At the DFT-HSE06 level, AlCr2KO8 (No. 164) shows a theoretical band gap of 3.64 eV.
According to r2SCAN+U, Mn2O5Sr2 (No. 55) has an elastic constant (C44) of 84.6 GPa, an elastic constant (C55) of 93.4 GPa and an elastic constant (C66) of 86.2 GPa.
At the DFT-r2SCAN level, Ir4Zn (No. 87) shows a states at Fermi level with spin-orbit coupling of 0.48 per eV per atom and a cohesive energy with spin-orbit coupling of 5.47 eV/atom.
At the DFT-r2SCAN level, antifluorite Mg2Ge (Fm-3m) (remark: without LO-TO splitting) shows a highest zone-center phonon frequency of 262 cm-1.
According to r2SCAN + SOC, Fe3Nb2Zn (No. 166) has an orbital moments (spins along c, Nb) of -0.011 μB and an orbital moments (spins along a, Nb) of -0.008 μB.
At the PET-OMat-S (machine-learned potential) level, delta-AuSn (+1% uniaxial strain along [11-20], other dimensions held) shows a lowest optical phonon at the zone centre (negative if imaginary) of 41.34 cm⁻¹.
According to DFT-PBEsol, HfInLiPt (No. 216) has an elastic constant C44 of 106.1 GPa, a Poisson's ratio (Hill average) of 0.278, a longitudinal speed of sound in a polycrystal of 4.379 km/s, a transverse speed of sound in a polycrystal of 2.428 km/s and an elastic Debye temperature of 315.8 K.
At the DFT-r2SCAN level, a thin (001)-oriented layer of At4Ba4Pb (about 11 Å thick (on the ordered crystal's own axes), with Br for the outermost At) shows a theoretical band gap of 0.67 eV.
At the DFT-PBEsol level, MoTa2Ti2 (No. 2) shows a density of states within about 0.4 eV of the Fermi level of 1.251 states/eV per atom.
According to r2SCAN+rVV10, Cl6Cs2SnSr (No. 225) has a distance to the next valence band of 1.86 eV.
At the r2SCAN+U+rVV10 level, MnC2O4·2H2O (No. 15) shows a hole mass (at 3° from a) of 11 m_e, a hole mass (along b) of 22 m_e and a hole mass (at 3° from the normal to the ab plane) of 34 m_e.
At the DFT-r2SCAN level, the (100) Ag5CaY4 surface (No. 123) (terminated by CaY4 over 5 Ag) shows a work function of 3.29 eV.